Simulation summary

- digold trioxide (Fdd2, no. 43): r2SCAN cell volume 530.0 Å³, number of atoms in the cell 40
- YbPdGe2 (Immm): r2SCAN volume of the unit cell 618.2 Å³, number of formula units Z 8, volume per atom 19.32 Å³
- MgSc2SiN4 (I-42m, no. 121): r2SCAN cell volume V (Z = 2) 201.8 Å³, volume per atom 12.61 Å³
- VO2 (P4/nmm): r2SCAN+U cell volume 63.78 Å³, number of formula units Z 2
- Cd5SeTe4 (I-4): LDA unit cell volume (20 atoms) 627.2 Å³, volume per atom 31.36 Å³
- Hf7AlN2 (Fm-3m): BLYP cell volume V (40 atoms) 735.7 Å³
- HfNiSi2 (Pmm2, no. 25): PBEsol volume of the unit cell (16 atoms) 231.6 Å³
- ordered Cs0.25K0.75 (Fm-3m, no. 225): PW91 volume of the unit cell 1302 Å³, number of atoms in the cell 16
- zirconium(IV) selenide (C2/m, no. 12): MACE-MPA-0 (machine-learned potential) volume of the conventional unit cell (12 atoms) 265.1 Å³
- Sc6Ni3Bi4 (P-4m2): r2SCAN+rVV10 unit cell volume 271.8 Å³, number of atoms in the cell 13
- KAlTi2O6 (P4/mmm, no. 123): PBE conventional cell volume 114.9 Å³, number of atoms in the cell 10
- Be3Hg5S6Se2 (P3m1, no. 156): SG4 cell volume V 344.8 Å³, number of atoms in the cell 16
- Ba3CaZr4O12 (P-42m, no. 111): rigid-ion Morse (force field) unit cell volume 291.1 Å³, number of formula units Z 1
- ordered InSb0.75P0.25 (Pmm2, no. 25): r2SCAN+rVV10 cell volume V 257.7 Å³, number of atoms in the cell 8
- BaGeS3 (P21/c, no. 14): r2SCAN+rVV10 volume of the unit cell (20 atoms) 525.4 Å³
- Sr2H2IBr (P4mm, no. 99): r2SCAN+rVV10 unit cell volume (6 atoms) 141.7 Å³